* TbGa<sub>3</sub> in P6<sub>3</sub>/mmc: DFT-r2SCAN electron–phonon coupling constant λ 0.35, proportion of the total e-ph coupling strength λ carried by the three lowest-lying branches 20 %, critical temperature for superconductivity with the 4f electrons treated as nonmagnetic 0.00 K, anisotropic superconducting T<sub>c</sub> neglecting 4f magnetic moments 0.00 K, phonon-enhanced Sommerfeld coefficient 3.1 mJ/(K² mol of formula units), total density of states at E<sub>F</sub> (spin up + spin down) 0.24 per eV per atom